Calculated properties

| formula | symmetry | theory | result |
|---|---|---|---|
| SbSBr | Pnma | r2SCAN | unit cell volume 340.0 Å³; number of atoms in the cell 12 |
| K$_5$AuCl$_4$ | C2/m | r2SCAN | unit cell volume (20 atoms) 645.8 Å³ |
| CdZn2S3 | Cc | r2SCAN | conventional cell volume 511.9 Å³; number of atoms in the cell 24 |
| Ag$_2$ZnPbTe$_4$ | I$\bar{4}$2m | LDA | unit cell volume 500.2 Å³; number of formula units Z 2; volume per atom 31.27 Å³ |
| GdPdCu$_4$ | F$\bar{4}$3m | r2SCAN | cell volume V (Z = 4) 348.7 Å³ |
| ThTi$_2$O$_6$ | C2/c | r2SCAN | unit cell volume (36 atoms) 438.1 Å³ |
| BaTiO | P4/nmm | r2SCAN | volume of the unit cell (Z = 2) 125.3 Å³ |
| Nb$_2$O$_3$ | C2/c | r2SCAN | volume of the unit cell 232.0 Å³; number of formula units Z 4; volume per atom 11.60 Å³ |
| FrKN$_4$ | I4$_1$/amd | r2SCAN | volume of the unit cell 560.4 Å³; number of atoms in the cell 24 |
| MnP-type FeP | Pnma | PBEsol | cell volume V 87.71 Å³; number of atoms in the cell 8; volume per atom 10.96 Å³ |
| NaNbO3 | R3m | PBE | cell volume (hexagonal axes, Z = 3) 191.5 Å³; volume per atom 12.77 Å³ |
| MgNiF$_4$ | Cmmm | MACE-MPA-0 (machine-learned potential) | unit cell volume (Z = 2) 136.8 Å³; volume per atom 11.40 Å³ |
| LiLaW2O8 | P-1 | r2SCAN | volume of the conventional unit cell (24 atoms) 320.2 Å³ |
| RhPtCu$_6$ | P4/mmm | r2SCAN | cell volume 98.56 Å³; number of formula units Z 1 |
| ZrTiAl | P6$_3$/mmc | r2SCAN | unit cell volume 111.2 Å³; number of formula units Z 2 |
| LaYC$_4$ | Cmmm | PBEsol | volume of the unit cell 180.8 Å³; number of atoms in the cell 12 |
| Y$_2$Pd$_4$Zn$_3$ | Cmce | r2SCAN | unit-cell volume 631.4 Å³; number of atoms in the cell 36; volume per atom 17.54 Å³ |
| Ni$_2$OSe | R$\bar{3}$m | revPBE | unit cell volume (hexagonal axes, Z = 3) 149.3 Å³ |
| V$_2$Mo$_3$Al | C2/m | r2SCAN | unit cell volume (24 atoms) 353.0 Å³ |
| LuBiV2O8 | I-4 | r2SCAN | unit-cell volume (Z = 2) 289.4 Å³ |
| Hf$_2$ZrNbO$_8$ | Pmm2 | PET-OMat-S (machine-learned potential) | unit cell volume (Z = 1) 135.0 Å³ |
| LiCl | P63mc | PBE | unit cell volume (4 atoms) 83.65 Å³ |
| fersmite (CaNb$_2$O$_6$) | - | LDA | unit-cell volume 431.5 Å³; number of formula units Z 4 |
| Rb$_8$SnO$_6$ | P6$_3$cm | r2SCAN+rVV10 | unit-cell volume (30 atoms) 711.6 Å³; volume per atom 23.72 Å³ |